DFT results

* monoclinic SrBiGaO$_{5}$ (space group C2/c): r2SCAN ⟨V$_{Bader}$⟩(Sr) 17.1 Å³, ⟨V$_{Bader}$⟩(Bi) 12.4 Å³, ⟨V$_{Bader}$⟩(Ga) 9.2 Å³, ⟨V$_{Bader}$⟩(O) 15.4 Å³
* monoclinic Zr$_{3}$AsTe$_{3}$ (space group P2$_{1}$/m): r²SCAN+rVV10 ⟨V$_{Bader}$⟩(Zr) 15.3 Å³, ⟨V$_{Bader}$⟩(As) 26.2 Å³, ⟨V$_{Bader}$⟩(Te) 36.5 Å³
* trigonal HfZr$_{3}$Ge$_{2}$C$_{2}$ (space group P3m1): r2SCAN ⟨V$_{Bader}$⟩(Hf) 13.1 Å³, ⟨V$_{Bader}$⟩(Zr) 13.5 Å³, ⟨V$_{Bader}$⟩(Ge) 24.2 Å³, ⟨V$_{Bader}$⟩(C) 14.5 Å³
* Ti$_{2}$TlC MAX phase: r2SCAN ⟨V$_{Bader}$⟩(Ti) 10.1 Å³, ⟨V$_{Bader}$⟩(Tl) 26.7 Å³, ⟨V$_{Bader}$⟩(C) 14.1 Å³
* monoclinic Cs$_{2}$TeS$_{4}$ (space group C2/m): r²SCAN+rVV10 ⟨V$_{Bader}$⟩(Cs) 37.0 Å³, ⟨V$_{Bader}$⟩(Te) 34.4 Å³, ⟨V$_{Bader}$⟩(S) 29.0 Å³
* monoclinic CoGa (space group P2$_{1}$): r2SCAN ⟨V$_{Bader}$⟩(Co) 12.3 Å³, ⟨V$_{Bader}$⟩(Ga) 12.4 Å³
* Sr4Ag3In (space group Pmm2): r2SCAN ⟨V$_{Bader}$⟩(Sr) 23.8 Å³, ⟨V$_{Bader}$⟩(Ag) 40.6 Å³, ⟨V$_{Bader}$⟩(In) 45.3 Å³
* Ca3AgAu4 (space group P4/mmm): r2SCAN ⟨V$_{Bader}$⟩(Ca) 13.2 Å³, ⟨V$_{Bader}$⟩(Ag) 20.0 Å³, ⟨V$_{Bader}$⟩(Au) 28.9 Å³
* orthorhombic V$_{5}$Mo$_{6}$Mn (space group Immm): r2SCAN ⟨V$_{Bader}$⟩(V) 10.6 Å³, ⟨V$_{Bader}$⟩(Mo) 17.3 Å³, ⟨V$_{Bader}$⟩(Mn) 12.7 Å³
* C3H9Br3P2 (space group P21/c): r²SCAN+rVV10 ⟨V$_{Bader}$⟩(C) 12.6 Å³, ⟨V$_{Bader}$⟩(H) 6.3 Å³, ⟨V$_{Bader}$⟩(P) 13.5 Å³, ⟨V$_{Bader}$⟩(Br) 36.3 Å³
* rhombohedral Y$_{3}$HfNi$_{8}$ (space group R3m): r2SCAN ⟨V$_{Bader}$⟩(Y) 14.2 Å³, ⟨V$_{Bader}$⟩(Hf) 14.8 Å³, ⟨V$_{Bader}$⟩(Ni) 14.8 Å³
* tetragonal Ca$_{2}$PtGe$_{2}$ (space group P4/mbm): r2SCAN ⟨V$_{Bader}$⟩(Ca) 13.8 Å³, ⟨V$_{Bader}$⟩(Pt) 29.2 Å³, ⟨V$_{Bader}$⟩(Ge) 23.7 Å³
* tetragonal Co$_{3}$NiPt$_{4}$ (space group I4/mmm): r2SCAN ⟨V$_{Bader}$⟩(Co) 9.9 Å³, ⟨V$_{Bader}$⟩(Ni) 10.2 Å³, ⟨V$_{Bader}$⟩(Pt) 16.6 Å³
* CaMg2BiAs (space group P3m1): r²SCAN+rVV10 ⟨V$_{Bader}$⟩(Ca) 15.1 Å³, ⟨V$_{Bader}$⟩(Mg) 7.4 Å³, ⟨V$_{Bader}$⟩(Bi) 54.4 Å³, ⟨V$_{Bader}$⟩(As) 47.2 Å³
* ScAl8 (space group I4/mmm): r2SCAN ⟨V$_{Bader}$⟩(Sc) 11.7 Å³, ⟨V$_{Bader}$⟩(Al) 17.4 Å³
* tetragonal Gd$_{2}$O$_{2}$IBr (space group P4mm): r²SCAN+rVV10 ⟨V$_{Bader}$⟩(Gd) 15.8 Å³, ⟨V$_{Bader}$⟩(O) 12.4 Å³, ⟨V$_{Bader}$⟩(I) 42.5 Å³, ⟨V$_{Bader}$⟩(Br) 35.0 Å³
* monoclinic Rb$_{3}$Ce$_{2}$AcSe$_{6}$ (space group C2/m): r²SCAN+rVV10 ⟨V$_{Bader}$⟩(Rb) 29.2 Å³, ⟨V$_{Bader}$⟩(Ce) 21.8 Å³, ⟨V$_{Bader}$⟩(Ac) 26.0 Å³, ⟨V$_{Bader}$⟩(Se) 41.6 Å³
* orthorhombic CaMgNi$_{2}$In$_{4}$ (space group Amm2): r2SCAN ⟨V$_{Bader}$⟩(Ca) 13.9 Å³, ⟨V$_{Bader}$⟩(Mg) 7.8 Å³, ⟨V$_{Bader}$⟩(Ni) 19.5 Å³, ⟨V$_{Bader}$⟩(In) 25.2 Å³
* tetragonal Mg$_{4}$In$_{4}$Ga (space group I4/mmm): r2SCAN ⟨V$_{Bader}$⟩(Mg) 12.1 Å³, ⟨V$_{Bader}$⟩(In) 32.3 Å³, ⟨V$_{Bader}$⟩(Ga) 25.9 Å³
* Mg2Pd3In5 (space group Cmc21): r2SCAN ⟨V$_{Bader}$⟩(Mg) 6.9 Å³, ⟨V$_{Bader}$⟩(Pd) 25.0 Å³, ⟨V$_{Bader}$⟩(In) 22.8 Å³
* tetragonal GdCuSb$_{2}$ (space group P4/nmm): r2SCAN ⟨V$_{Bader}$⟩(Gd) 18.5 Å³, ⟨V$_{Bader}$⟩(Cu) 15.0 Å³, ⟨V$_{Bader}$⟩(Sb) 29.6 Å³
* trigonal Bi$_{2}$SbTe$_{3}$ (space group P-3m1): r²SCAN+rVV10 ⟨V$_{Bader}$⟩(Bi) 31.4 Å³, ⟨V$_{Bader}$⟩(Sb) 26.3 Å³, ⟨V$_{Bader}$⟩(Te) 38.3 Å³
* tetragonal CrMnNi$_{14}$ (space group P4/mmm): r2SCAN ⟨V$_{Bader}$⟩(Cr) 9.8 Å³, ⟨V$_{Bader}$⟩(Mn) 9.9 Å³, ⟨V$_{Bader}$⟩(Ni) 11.0 Å³
* orthorhombic CsRb$_{2}$InAs$_{2}$ (space group Ibam): r²SCAN+rVV10 ⟨V$_{Bader}$⟩(Cs) 39.5 Å³, ⟨V$_{Bader}$⟩(Rb) 33.3 Å³, ⟨V$_{Bader}$⟩(In) 22.7 Å³, ⟨V$_{Bader}$⟩(As) 46.9 Å³
* cubic LiBa$_{2}$Pb$_{6}$ (space group Fm-3m): r2SCAN ⟨V$_{Bader}$⟩(Li) 4.1 Å³, ⟨V$_{Bader}$⟩(Ba) 29.6 Å³, ⟨V$_{Bader}$⟩(Pb) 38.0 Å³
* hexagonal Y$_{2}$Pt$_{3}$Cu (space group P6$_{3}$/mmc): r2SCAN ⟨V$_{Bader}$⟩(Y) 14.7 Å³, ⟨V$_{Bader}$⟩(Pt) 22.0 Å³, ⟨V$_{Bader}$⟩(Cu) 13.2 Å³
* Sc4C2BiSb (space group P-6m2): r2SCAN ⟨V$_{Bader}$⟩(Sc) 10.9 Å³, ⟨V$_{Bader}$⟩(C) 18.8 Å³, ⟨V$_{Bader}$⟩(Bi) 33.9 Å³, ⟨V$_{Bader}$⟩(Sb) 32.2 Å³
* triclinic CaAg$_{4}$F$_{6}$ (space group P1): r2SCAN ⟨V$_{Bader}$⟩(Ag) 17.5 Å³, ⟨V$_{Bader}$⟩(Ca) 11.5 Å³, ⟨V$_{Bader}$⟩(F) 12.7 Å³
* BaSrBi4 (space group Pm): r²SCAN+rVV10 ⟨V$_{Bader}$⟩(Ba) 28.9 Å³, ⟨V$_{Bader}$⟩(Sr) 21.1 Å³, ⟨V$_{Bader}$⟩(Bi) 41.0 Å³
* trigonal KNaHfBr$_{6}$ (space group P-31c): r²SCAN+rVV10 ⟨V$_{Bader}$⟩(K) 22.0 Å³, ⟨V$_{Bader}$⟩(Na) 9.4 Å³, ⟨V$_{Bader}$⟩(Hf) 12.5 Å³, ⟨V$_{Bader}$⟩(Br) 41.9 Å³
* orthorhombic NiRhZn$_{3}$ (space group Cmcm): r2SCAN ⟨V$_{Bader}$⟩(Ni) 12.4 Å³, ⟨V$_{Bader}$⟩(Rh) 16.6 Å³, ⟨V$_{Bader}$⟩(Zn) 11.6 Å³
* monoclinic Hf$_{6}$CP$_{2}$ (space group P2$_{1}$/c): r2SCAN ⟨V$_{Bader}$⟩(Hf) 16.9 Å³, ⟨V$_{Bader}$⟩(C) 13.4 Å³, ⟨V$_{Bader}$⟩(P) 21.8 Å³